crystal; space group; functional; distance to the convex hull [meV per atom]; cohesion energy [eV per atom]; theoretical density [g/cm3]
Sr7GeN6; Pbcn; r2SCAN meta-GGA; 0.0; 3.99; 4.87